Formula, Symmetry, Theory, Remark, Result
C5H4Se3, Cmc21, r2SCAN+D4, -, cell volume V 721.0 Å³; number of atoms in the cell 48; volume per atom 15.02 Å³
VCl, Fm-3m, PET-OMat-S (machine-learned potential), not the ground state, cell volume V 146.9 Å³; number of atoms in the cell 8; volume per atom 18.37 Å³
Ti2Cl, P-3m1, rev-vdW-DF2, -, cell volume V 107.9 Å³; number of formula units Z 2; volume per atom 17.98 Å³
CoPtGa2O6, P-31m, r2SCAN+U, -, cell volume V (Z = 3) 319.2 Å³
ordered Be2Si0.5Ge0.5, R-3m, DFT-PBEsol, -, "cell volume V (hexagonal axes, 18 atoms) 223.3 Å³"
Cs2NaInBr3Cl3, Fmm2, TM, -, cell volume V 1242 Å³; number of formula units Z 4; volume per atom 31.06 Å³
lanthanum yttriate (LaYO3), P3m1, PET-MAD-S 1.6 (machine-learned potential), -, cell volume V 74.92 Å³; number of formula units Z 1
Mg6SnAl, P4/mmm, DFT (LDA), -, cell volume V 166.1 Å³; number of atoms in the cell 8
ordered Rb0.5K0.5CuH2, F-43m, PET-OMat-S (machine-learned potential), -, cell volume V 465.5 Å³; number of atoms in the cell 32
WN, P63/mmc, SevenNet-0 (machine-learned potential), -, cell volume V (8 atoms) 82.81 Å³; volume per atom 10.35 Å³
MnCoGa, P-3m1, DFT (r2SCAN), -, cell volume V 76.38 Å³; number of atoms in the cell 6
Ga2InSbAs2, P3m1, vdW-DF-C09, -, cell volume V (6 atoms) 163.6 Å³
BWO (Bi2WO6), C2/m, DFT (r2SCAN), -, cell volume V (Z = 4) 497.9 Å³
Ti3Cu2Ga3, P-62m, DFT (r2SCAN), -, cell volume V (8 atoms) 119.3 Å³; volume per atom 14.91 Å³
ThCoSn, P-62m, r2SCAN+rVV10, -, cell volume V 186.8 Å³; number of atoms in the cell 9
NbW, P4/nmm, MS0, -, cell volume V (4 atoms) 66.23 Å³
Al4N2AsSb, Pmm2, HISS, -, cell volume V 130.3 Å³; number of atoms in the cell 8
Li4MgOsO6, C2, DFT (r2SCAN), -, cell volume V 213.8 Å³; number of atoms in the cell 24; volume per atom 8.910 Å³
Hf3TeSe2, P-62m, r2SCAN+rVV10, -, cell volume V 122.8 Å³; number of atoms in the cell 6
Ba2SnSi2O8, P4bm, r2SCAN+U, -, cell volume V 390.5 Å³; number of formula units Z 2
Ag7Zn2In2, Imm2, DFT (r2SCAN), -, cell volume V 398.2 Å³; number of formula units Z 2; volume per atom 18.10 Å³
dicobalt silicide (Co2Si), Fm-3m, HSEsol, -, cell volume V 138.0 Å³; number of formula units Z 4; volume per atom 11.50 Å³
MgSn8, I4/mmm, DFT (r2SCAN), -, cell volume V 476.1 Å³; number of atoms in the cell 18
LiZr3C2, P63/mmc, PET-OMat-S (machine-learned potential), -, cell volume V (Z = 2) 204.3 Å³